* Mg2In7 (P-31m): r2SCAN meta-GGA C11 49.6 GPa, C12 27.8 GPa, C13 45.2 GPa, C33 55.5 GPa, C44 12.2 GPa, C15 4.9 GPa
* Mn3FeGe2 (Ibam): r2SCAN meta-GGA C44 34.1 GPa, C55 4.4 GPa, C66 29.5 GPa
* Ca2Ti7O16 (R-3): r2SCAN meta-GGA C15 -32.8 GPa
* Mg4CuIn3 (P4/mmm): r2SCAN meta-GGA C11 75.9 GPa, C12 36.8 GPa, C13 46.2 GPa, C33 59.4 GPa, C44 18.2 GPa, C66 32.1 GPa